- Sr5Pu3O12 (P-62m): DFT-r2SCAN saturation magnetisation μ_0M_s 0.37 T, Fermi-level spin polarization 100 %
- BeSe (beryllium selenide) (P4/nmm): r2SCAN+rVV10 n(Se 4p) per atom summed over filled states 4.3, DOS-weighted average of E − E_VBM over occupied Se 4p states -2.58 eV